Simulation summary

According to DFT-PBEsol, SrTa2V2O11 (space group Cm) has an E_f of -2.81 eV per atom. At the DFT-r2SCAN level, the (110) face of Y2Au2In (space group P4/mbm, #127) (outermost layer half a layer of In, subsurface Y) shows an isotropic surface stress f (tensile positive) of 0.5 N/m. At the r2SCAN+U+rVV10 level, KMnSbI6 (space group P312, #149) shows a number of electrons in occupied 5p states per Sb atom of 2.4, a number of electrons in occupied 5p states per I atom of 5.4 and a band center ε_5p − E_VBM of occupied I states of -1.52 eV. At the DFT-r2SCAN level, TaCuGe (space group Pnma, #62) shows a DOS at EF with SOC of 0.06 per eV per atom.